Simulation summary

crystal & symmetry & method & result \\
\hline
Sr$_3$Al$_2$SbO$_9$ & P$\bar{3}$m1, #164 & r²SCAN & cell volume (Z = 1) 172.7 Å³ \\
Sc11InAl12N24 & Pm & HSE & cell volume 584.6 Å³; number of formula units Z 1 \\
Cd$_2$OS & I$\bar{4}$2d, #122 & r²SCAN & volume of the unit cell (16 atoms) 324.2 Å³ \\
CdGaAlS$_4$ & I$\bar{4}$, #82 & r²SCANh & volume of the unit cell 318.5 Å³; number of formula units Z 2 \\
Ti$_2$NiPt & P4mm, #99 & HSE & unit cell volume 59.20 Å³; number of atoms in the cell 4 \\
NaIn & Pm$\bar{3}$m, #221 & PET-OMat-S (machine-learned potential) & conventional cell volume (2 atoms) 53.99 Å³ \\
PdAlSb & F$\bar{4}$3m, #216 & r²SCAN & cell volume 239.8 Å³; number of atoms in the cell 12 \\
Cs$_2$Sr$_4$Te$_5$ & P$\bar{3}$m1, #164 & r²SCAN+rVV10 & volume of the conventional unit cell 449.9 Å³; number of atoms in the cell 11; volume per atom 40.90 Å³ \\
BaPt$_2$Al & Pnma, #62 & r²SCAN & unit cell volume 349.0 Å³; number of formula units Z 4 \\
BaAg$_2$Pb & R$\bar{3}$m, #166 & PET-OMat-S (machine-learned potential) & conventional cell volume (hexagonal axes, 12 atoms) 368.5 Å³ \\
LuYCl$_6$ & R$\bar{3}$, #148 & r²SCAN+rVV10 & unit cell volume (hexagonal axes, 24 atoms) 639.6 Å³ \\
Cu$_3$Al$_5$ & C2/m, #12 & GGA-PBEsol & cell volume (Z = 2) 224.3 Å³ \\
YSc$_3$GaN$_5$ & R3m, #160 & r²SCAN & cell volume V (hexagonal axes, 30 atoms) 348.1 Å³ \\
Ga$_5$SbAs$_2$Se$_3$ & Pmm2, #25 & HISS & cell volume 273.3 Å³; number of formula units Z 1; volume per atom 24.84 Å³ \\
LiGaH & R$\bar{3}$m, #166 & WC & cell volume V (hexagonal axes, Z = 6) 252.0 Å³ \\
Ba$_4$OCl$_6$ & P6$_3$mc, #186 & r²SCAN & unit cell volume 660.2 Å³; number of formula units Z 2 \\